DFT results

Task: estimate the DFT (r2SCAN) result for Cu$_5$Te$_2$Se$_2$ [C2/m, monoclinic].
Answer: V/N 20.3 Å3/atom

Task: estimate the DFT (LDA) result for Y$_2$SnTe$_4$ [C2/m, monoclinic].
Answer: V/N 33.2 Å3/atom

Task: estimate the DFT (r2SCAN) result for CsPb3Bi [I4mm].
Answer: V/N 40.0 Å3/atom

Q: What does DFT (PBEsol) give for Cd$_4$SeSPo$_2$ [Aem2, orthorhombic]?
A: The V/N is 31.3 Å3/atom.